DFT results

ensemble Monte Carlo (on r²SCAN's valleys corrected by HSE06, with an input set by hand) gives Cu3 Se2 Ta1 Te2 (Cmm2, no. 35) (bands: hse06, direction: fastest, kelvin: 300, field: 100, length: 50, mass: 1.1) (remark: with an input chosen by hand) a maximum electron drift velocity of 0.15 10⁷ cm/s, an applied field needed to bring electrons to 90% of their highest drift velocity of 95 kV/cm, a drop in electron drift velocity from its peak to its value at twice the peak field of 6 %, an electron drift velocity at 100 kV/cm of 0.14 10⁷ cm/s, an average energy per electron in an electric field of 100 kV/cm of 0.072 eV and an average electron velocity over the first 50 nm at 100 kV/cm of 0.14 10⁷ cm/s.

optPBE-vdW predicts that Ga1 Se1 Zr3 (Cmcm, no. 63) has a cell volume per atom of 21.5 Å³ per atom.

r²SCAN+rVV10 with HSE06 band edges gives ZrSiO$_4$(100) (zircon type) covered by TiN(001) a Schottky barrier to the conduction band of 1.18 eV.

DFT-r2SCAN gives Cd2SiO4 (I4/mmm) a frequency of the lowest Γ-point optical mode (negative values denote imaginary frequencies) of 101.6 cm^-1, an average electronic part of the relative permittivity of 4.396, a directionally averaged long-wavelength refractive index of 2.097 and a birefringence Δn (n$_e$ − n$_o$) of -0.023. Experimentally, Cd2SiO4 (Fddd) has a size of the birefringence of 0.014 (at 589 nm).

DFT-HSE06 gives Cd2 Fe3 Si1 (R$\bar{3}$m, no. 166) ((0001) in-plane biaxial strain of +0.8%) (remark: without LO-TO splitting) a top zone-centre optical mode of 396 cm^-1.

r²SCAN+rVV10 with HSE06 band edges predicts that Be on Al's site in YMgAlSe4 (Imma) has a number of unpaired electrons (q = +2) of 1, a number of unpaired electrons (q = +1) of 0.00, a number of unpaired electrons (q = 0) of 1 and a number of unpaired electrons (q = -1) of 0.00.

r²SCAN+U gives As1 Ca2 Fe1 O6 (P4mm, no. 99) an energy separation to the next valence band of the same spin of 0.48 eV.

DFT-r2SCAN predicts that Ca1 Ni1 Sn2 (P2$_1$/m, no. 11) has a reflectivity (450 nm) of 43 %, a reflectivity (550 nm) of 42 %, a reflectivity (633 nm) of 46 % and a reflectivity (650 nm) of 46 %.

DFT-r2SCAN gives Ba2 F6 Pt1 (Cmce, no. 64) an electron–LO-phonon coupling constant α$_e$ of 20.7 and a mean polar LO phonon energy of 33 meV.

DFT-r2SCAN gives AcCmZr2O7 (Imma) a cell volume per atom of 14.5 Å³ per atom.

r²SCAN+rVV10 predicts that Au2 Cs1 Sb1 Se4 (I222, no. 23) has a cell volume per atom of 32.4 Å³ per atom.

r²SCAN+U predicts that Cr1 O7 P2 (P2$_1$/c, no. 14) has a V$_{zz}$(Cr) of -7.26 ×10²¹ V/m², an EFG asymmetry (Cr) of 0.09, a magnitude of C$_Q$(Cr) of 26.3 MHz and a Cr NQR frequency ν$_{NQR}$ (highest line) of 13.2 MHz.